DFT results

LiAgUCl₆ (P-31c)
functional: r2SCAN+U
hull distance: 4 meV per atom
crystallographic density Dx: 4.11 g/cc

Nowotny chimney-ladder Tc₄Si₇
functional: r2SCAN meta-GGA
hull distance: 13 meV per atom
cohesive energy per atom: 5.80 eV per atom
crystallographic density Dx: 6.58 g/cc
lab value: TcSi1.750 (alloy, P-4c2): density 6.605 g/cm³ (X-ray)